Compound & Symmetry & Functional & Result \\
\hline
chalcopyrite copper aluminum telluride & - & the study of doping limits (r2SCAN, against HSE06's band edges) & n-type doping limit below the conduction-band bottom 1.30 eV; p-type doping limit above the valence-band top -0.30 eV; lower doping limit -0.30 eV \\
AlCd₂CuS₄ & I4̄2m & the study of doping limits (r2SCAN, against HSE06's band edges) & n-type doping limit below the conduction-band bottom 0.43 eV; p-type doping limit above the valence-band top 0.63 eV; lower doping limit 0.43 eV \\
spinel magnesium scandium sulfide & - & the study of doping limits (r2SCAN+rVV10, against HSE06's band edges) & n-type doping limit below the conduction-band bottom -0.15 eV; p-type doping limit above the valence-band top 0.41 eV \\
TaNbO4 & C2/m & the study of doping limits (r2SCAN, against HSE06's band edges) & n-type doping limit below the conduction-band bottom 0.06 eV \\
alpha-BaP₂Zn₂ & - & the study of doping limits (r2SCAN, against HSE06's band edges) & n-type doping limit below the conduction-band bottom -0.127 eV; p-type doping limit above the valence-band top -0.67 eV \\
ordered Ga₀.₂Al₀.₈Sb & Imm2 & the study of doping limits (r2SCAN+rVV10, against HSE06's band edges) & n-type doping limit below the conduction-band bottom 0.07 eV; p-type doping limit above the valence-band top -0.56 eV; lower doping limit -0.56 eV \\
CaIn2O4 & Fd-3m & the study of doping limits (r2SCAN, against HSE06's band edges) & n-type doping limit below the conduction-band bottom -0.35 eV; p-type doping limit above the valence-band top 1.99 eV \\